We ran GAM on Hg2ZnSe2Te (I-4m2) and found that its unit-cell volume (12 atoms) is 384.4 Å³ and its volume per atom is 32.03 Å³.
When Sn3Si5 (P-43m) is calculated with PET-OMat-S (machine-learned potential), the cell volume is 206.4 Å³ and the number of atoms in the cell is 8.